{"compound": "IrNa3O6Sc2", "space_group": "C2/m", "method": "r2SCAN", "field gradient Vzz (Sc) [×10²¹ V/m²]": 1.55, "field gradient's asymmetry (Sc)": 0.01, "quadrupole coupling size (Sc) [MHz]": 8.23, "highest NQR line (Sc) [MHz]": 1.76}
{"compound": "Ac2AgCsS4", "space_group": "Cmcm", "method": "r²SCAN+rVV10", "field gradient Vzz (Ac) [×10²¹ V/m²]": 7.15, "field gradient's asymmetry (Ac)": 0.17}
{"compound": "GdO6PdSb", "space_group": "P312", "method": "r2SCAN", "field gradient Vzz (Gd) [×10²¹ V/m²]": -9.63, "field gradient's asymmetry (Gd)": 0.00, "quadrupole coupling size (Gd) [MHz]": 296, "highest NQR line (Gd) [MHz]": 148, "field gradient Vzz (Sb) [×10²¹ V/m²]": 5.09, "field gradient's asymmetry (Sb)": 0.00}
{"compound": "CdCl2Cu2O8Te3", "space_group": "P2/c", "method": "r²SCAN+U+rVV10", "field gradient Vzz (Cu) [×10²¹ V/m²]": -12.1, "field gradient's asymmetry (Cu)": 0.14, "quadrupole coupling size (Cu) [MHz]": 64.5, "highest NQR line (Cu) [MHz]": 32.3, "field gradient Vzz (Cd) [×10²¹ V/m²]": 4.28, "field gradient's asymmetry (Cd)": 0.80}
{"compound": "PdPtSr5", "space_group": "P21/m", "method": "r2SCAN", "field gradient Vzz (Pd) [×10²¹ V/m²]": -3.27, "field gradient's asymmetry (Pd)": 0.99, "quadrupole coupling size (Pd) [MHz]": 52.1, "highest NQR line (Pd) [MHz]": 13.8}
{"compound": "La2O6W", "space_group": "C2/c", "method": "r2SCAN", "field gradient Vzz (W) [×10²¹ V/m²]": 26.3, "field gradient's asymmetry (W)": 0.52}
{"compound": "SbZr2", "space_group": "C2/m", "method": "r2SCAN", "field gradient Vzz (Sb) [×10²¹ V/m²]": -2.49, "field gradient's asymmetry (Sb)": 0.05, "quadrupole coupling size (Sb) [MHz]": 32.7, "highest NQR line (Sb) [MHz]": 9.81}
{"compound": "Zn2TiON2", "space_group": "Cmc21", "method": "r2SCAN", "field gradient Vzz (N) [×10²¹ V/m²]": -2.33, "field gradient's asymmetry (N)": 0.26, "quadrupole coupling size (N) [MHz]": 1.15, "highest NQR line (N) [MHz]": 0.939}
{"compound": "F2FrH", "space_group": "I4/mcm", "method": "r2SCAN", "field gradient Vzz (Fr) [×10²¹ V/m²]": -9.39, "field gradient's asymmetry (Fr)": 0.00, "field gradient Vzz (H) [×10²¹ V/m²]": 0.77, "field gradient's asymmetry (H)": 0.03, "quadrupole coupling size (H) [MHz]": 0.053, "highest NQR line (H) [MHz]": 0.040}
{"compound": "Al2Ca7Mn6O20Sr", "space_group": "P1", "method": "r²SCAN+U", "field gradient Vzz (Sr) [×10²¹ V/m²]": -3.44, "field gradient's asymmetry (Sr)": 0.21, "quadrupole coupling size (Sr) [MHz]": 25.4, "highest NQR line (Sr) [MHz]": 4.21}
{"compound": "Ag2AuS4Sb", "space_group": "Pmn21", "method": "r2SCAN", "field gradient Vzz (Ag) [×10²¹ V/m²]": -7.29, "field gradient's asymmetry (Ag)": 0.78, "field gradient Vzz (Sb) [×10²¹ V/m²]": -9.43, "field gradient's asymmetry (Sb)": 0.80, "quadrupole coupling size (Sb) [MHz]": 124, "highest NQR line (Sb) [MHz]": 33.9}
{"compound": "Ba2BiLaO6", "space_group": "C2/m", "method": "r2SCAN", "field gradient Vzz (Ba) [×10²¹ V/m²]": -6.66, "field gradient's asymmetry (Ba)": 0.68, "quadrupole coupling size (Ba) [MHz]": 38.0, "highest NQR line (Ba) [MHz]": 20.4, "field gradient Vzz (La) [×10²¹ V/m²]": -3.89, "field gradient's asymmetry (La)": 0.54}
{"compound": "CoPt15Zn4", "space_group": "P4/mmm", "method": "r2SCAN", "field gradient Vzz (Co) [×10²¹ V/m²]": -2.65, "field gradient's asymmetry (Co)": 0.00, "quadrupole coupling size (Co) [MHz]": 27.0, "highest NQR line (Co) [MHz]": 5.78}
{"compound": "Ag5Co3F12", "space_group": "P-62m", "method": "r²SCAN+U", "field gradient Vzz (Co) [×10²¹ V/m²]": -8.37, "field gradient's asymmetry (Co)": 0.94, "quadrupole coupling size (Co) [MHz]": 85.0, "highest NQR line (Co) [MHz]": 16.5}
{"compound": "Ba6BrGa2I3", "space_group": "C2/m", "method": "r²SCAN+rVV10", "field gradient Vzz (Ga) [×10²¹ V/m²]": 5.91, "field gradient's asymmetry (Ga)": 0.82, "quadrupole coupling size (Ga) [MHz]": 24.4, "highest NQR line (Ga) [MHz]": 13.5, "field gradient Vzz (Br) [×10²¹ V/m²]": 3.65, "field gradient's asymmetry (Br)": 0.13}
{"compound": "Ni2CoS4", "space_group": "Imma", "method": "r2SCAN", "field gradient Vzz (Co) [×10²¹ V/m²]": -3.03, "field gradient's asymmetry (Co)": 0.16, "quadrupole coupling size (Co) [MHz]": 30.8, "highest NQR line (Co) [MHz]": 6.58}
{"compound": "Au7Ga", "space_group": "Fm-3m", "method": "r2SCAN", "field gradient Vzz (Ga) [×10²¹ V/m²]": 0.00}
{"compound": "Bi2ClLuO4", "space_group": "P4/mmm", "method": "r2SCAN", "field gradient Vzz (Cl) [×10²¹ V/m²]": 1.02, "field gradient's asymmetry (Cl)": 0.00, "quadrupole coupling size (Cl) [MHz]": 2.01, "highest NQR line (Cl) [MHz]": 1.01}
{"compound": "ZnIn6Sb2", "space_group": "P-62m", "method": "r²SCAN+rVV10", "field gradient Vzz (Zn) [×10²¹ V/m²]": -0.93, "field gradient's asymmetry (Zn)": 0.00, "quadrupole coupling size (Zn) [MHz]": 2.74, "highest NQR line (Zn) [MHz]": 0.821, "field gradient Vzz (Sb) [×10²¹ V/m²]": -7.37, "field gradient's asymmetry (Sb)": 0.00}
{"compound": "AlCNbTi", "space_group": "P-3m1", "method": "r2SCAN", "field gradient Vzz (Ti) [×10²¹ V/m²]": 2.67, "field gradient's asymmetry (Ti)": 0.00, "quadrupole coupling size (Ti) [MHz]": 15.9, "highest NQR line (Ti) [MHz]": 3.42, "field gradient Vzz (Nb) [×10²¹ V/m²]": 3.40, "field gradient's asymmetry (Nb)": 0.00}
{"compound": "Br2Cl4Cs2Th", "space_group": "C2/m", "method": "r²SCAN+rVV10", "field gradient Vzz (Cs) [×10²¹ V/m²]": -1.58, "field gradient's asymmetry (Cs)": 0.96, "quadrupole coupling size (Cs) [MHz]": 0.131, "highest NQR line (Cs) [MHz]": 0.025, "field gradient Vzz (Th) [×10²¹ V/m²]": 14.4, "field gradient's asymmetry (Th)": 0.77}
{"compound": "Ni3Si4Ti2", "space_group": "Cmce", "method": "r2SCAN", "field gradient Vzz (Ti) [×10²¹ V/m²]": -3.70, "field gradient's asymmetry (Ti)": 0.80, "quadrupole coupling size (Ti) [MHz]": 22.1, "highest NQR line (Ti) [MHz]": 4.41}
{"compound": "Pd4Pt3In", "space_group": "C2/m", "method": "r2SCAN", "field gradient Vzz (In) [×10²¹ V/m²]": 1.68, "field gradient's asymmetry (In)": 0.14, "quadrupole coupling size (In) [MHz]": 31.4, "highest NQR line (In) [MHz]": 5.23}
{"compound": "Fe2Si2Y", "space_group": "I4/mmm", "method": "r2SCAN", "field gradient Vzz (Y) [×10²¹ V/m²]": -1.19, "field gradient's asymmetry (Y)": 0.00, "field gradient Vzz (Fe) [×10²¹ V/m²]": -1.03, "field gradient's asymmetry (Fe)": 0.00, "field gradient Vzz (Si) [×10²¹ V/m²]": 1.50, "field gradient's asymmetry (Si)": 0.00}